We ran r2SCAN+rVV10 on VTe2/monolayer phosphorene and found that its ideal work of separation (unrelaxed) is 0.313 J m-2, its vertical separation dz at the interface is 3.57 angstrom, its work function Φ of the contact is 4.793 eV and its vacuum level shift on adding the 2D layer is 0.100 eV.
We ran r²SCAN on Na2Zn2SbAs (space group P-4m2) and found that its softest optical mode frequency at q = 0 (negative if unstable) is 52.08 cm-1.
When Ba4As2S (space group I-42d) is calculated with r2SCAN+rVV10, the mean Ba Bader volume is 28.7 Å³, the mean As Bader volume is 42.5 Å³ and the mean S Bader volume is 36.6 Å³.
When YCo3B2 (space group P6/mmm) (constrained to the ScCo3B2 lattice) is calculated with HSE12s (remark: doubtful), the magnetic moment is 0.20 Bohr magnetons per atom.
We ran r2SCAN+U+rVV10 on the (1 1 0) facet of Cs3CoCl5 (space group I4/mcm) (outermost layer half a layer of Cs2Cl2, subsurface Cs) and found that its energy of occupied surface states above the valence band maximum is 0.28 eV and its average surface stress (fxx + fyy)/2 (positive in tension) is -0.1 N/m.
We ran r2SCAN+rVV10 on CdI2-type MgBr2 (space group P-3m1) and found that its a-axis lattice thermal conductivity at 300 K (r2SCAN, phonon BTE) is 6.19 W/m·K, its κ_lat,b (300 K, BTE, r2SCAN) is 6.19 W/m·K, its c-axis lattice thermal conductivity at 300 K from the Boltzmann transport equation with r2SCAN is 0.96 W/m·K, its phonon mean free path at 50% cumulative lattice thermal conductivity at 300 K (BTE, r2SCAN) is 17.4 nm, its r2SCAN-BTE orientationally averaged lattice thermal conductivity at 300 K in the isotopically pure limit is 4.48 W/m·K and its four-phonon contribution to the total scattering rate of heat-carrying phonons at 300 K (BTE, r2SCAN) is 9.0 %.
We ran r²SCAN on PdPt3 (space group Cmmm) and found that its bare intraband plasma frequency ħω_p is 7.68 eV, its minimum unscreened plasma energy over polarizations is 7.49 eV, its plasmonic quality factor −ε1/ε2 at 633 nm is 1.2, its solar absorptivity of the opaque material is 19 %, its visible transmittance T_vis at a film thickness of 10 nm is 18 % and its width of the photon-energy range with hyperbolic dispersion is 0.00 eV.
We ran r²SCAN on the (2 0 -1) facet of monoclinic Pt3Si and found that its γ_surf is 1.60 J m-2.